According to HSE06, NaLa2OsO6 in P21/c has a calculated energy band gap of 2.6 eV.

According to HSE06, hexagonal CoSrO₃ has a calculated energy band gap of 2.6 eV.

According to HSE06, NaOCN in R3m has a calculated energy band gap of 6.0 eV.

According to HSE06, In₂YLaSe₄ in P2/m has a calculated energy band gap of 1.1 eV.

According to EV93, KRbTl2O2 in Cm (-0.8% biaxial strain in the (010) plane) has a calculated energy band gap of 1.5 eV.

At the PBEsol level, InZnNiTi in F4̄3m shows a calculated energy band gap of 0.0 eV.

According to HSE06, AuAgPt₂ in R3m has a calculated energy band gap of 0.0 eV.

At the HSE06 level, C15H18N2O2 in P1 shows a calculated energy band gap of 3.6 eV.

According to HSE06, C₄H₆BCrF₅N₂ in C2/c has a calculated energy band gap of 4.3 eV.

At the HSE06 level, RhAlSr₂O₆ in Fm3̄m shows a calculated energy band gap of 0.8 eV.

According to SCAN, GaAlBAs3 in P3m1 has a calculated energy band gap of 0.5 eV.

At the HSE06 level, AuAgPd₂ in P4/mmm shows a calculated energy band gap of 0.0 eV.

According to HSE06, C13H16F3NO in P-1 has a calculated energy band gap of 5.0 eV.

At the PBEsol level, In₂NaRbSi₂ in P4mm (same cell size and shape as KNaIn₂Si₂) shows a calculated energy band gap of 0.0 eV.

At the HSE06 level, CuEuP in P6₃/mmc shows a calculated energy band gap of 0.0 eV.

At the HSE06 level, InMnF₄ in P1̄ shows a calculated energy band gap of 3.2 eV.

At the HSE06+D3 level, Ga5AsTe4 in R3m shows a calculated energy band gap of 0.8 eV.

According to r2SCAN, Al₈Co₂Y in Pbam has a calculated energy band gap of 0.0 eV.

According to HSE06, Hg4SeS3 in P-43m has a calculated energy band gap of 0.2 eV.

At the r2SCAN level, RbGaF3 in P-1 shows a calculated energy band gap of 5.4 eV.

At the HSE06 level, IrEuLiH₆ in F4̄3m shows a calculated energy band gap of 1.6 eV.

At the r2SCAN level, LiGaH4 in Cmcm shows a calculated energy band gap of 5.1 eV.

At the HSE12 level, CaPAsO6 in P312 shows a calculated energy band gap of 7.1 eV.

According to HSE06, Co₃FeGe in Cmcm (4 GPa) has a calculated energy band gap of 0.0 eV.